r2SCAN with the coupling to phonons gives PmHg2Te (Cmcm) a Sommerfeld constant γ from r2SCAN of 8.77 mJ/(mol K²).